Calculated properties

M-TaErO₄ / r2SCAN / largest ωLO among the polar modes: 835 cm⁻¹
orthorhombic ordered MgSe₀.₈S₀.₂ (Immm), substitutional Li on the Mg site (Li_{Mg}), at (0, 0, 0), Wyckoff 2a / DD-RSH-CAM (remark: further charges may be stable) / charge-state transition level (1-/0) referenced to the VBM: 0.03 eV / charge-state transition level (1-/0) under the CBM: 3.12 eV
orthorhombic Ti₂BaO₅ (Pnma), interstitial H (Hᵢ) / r2SCAN with HSE06 band edges / N_unpaired (q = +1): 0.00 / N_unpaired (q = 0): 1 / N_unpaired (q = -1): 0.00
monoclinic La₆SbAs₂S₃ (C2/m) / r2SCAN+rVV10 / shear modulus G: 42.6 GPa / Young's modulus: 107 GPa / ν: 0.26 / density ρ: 5.90 g/cm³ / hydrostatic bulk modulus: 74.8 GPa / AU: 1.4
Ba4ZrO6 (R-3c), at 600 K / r2SCAN / lattice thermal conductivity (κl) along [100]: 1.1 W m⁻¹ K⁻¹ / lattice contribution to the b-axis thermal conductivity: 1.1 W m⁻¹ K⁻¹ / κ_lat (c axis): 1.6 W m⁻¹ K⁻¹
monoclinic AgP₃Se₆ (C2) / r2SCAN+rVV10 and r2SCAN / elastic stiffness constant C44: 8.2 GPa / elastic stiffness constant C55: 5.3 GPa / elastic stiffness constant C66: 15.1 GPa / elastic stiffness constant C15: 1.4 GPa / elastic stiffness constant C25: -2.6 GPa / elastic stiffness constant C35: -0.2 GPa
hexagonal ordered Rb₂.₅Li₀.₅Sb (P6₃/mmc) / r2SCAN+rVV10 / electron effective mass in the ab plane: 0.21 m0 / electron m* (∥ c): 0.19 m0
trigonal Mo₃TaS₇Se (P3m1) / SOGGA / near-Fermi-level density of states (DOS, window half-width ≈ 0.4 eV): 0.189 states/eV per atom
Nb3Cl8 (P-3m1) / r2SCAN+rVV10 / 1D u_rms(Nb) at 298 K: 0.084 Å / 1D u_rms(Cl) at 298 K: 0.104 Å
hexagonal Zr₃C₂P (P6₃/mmc) / r2SCAN / heat of formation: -1.2 eV atom⁻¹
TaMoW8 (P-1) / r2SCAN (remark: without LO-TO splitting) / ω_max(Γ): 256 cm⁻¹
K2LiSb (Cmcm) / PBEsol / electron effective mass m*: 0.16 m0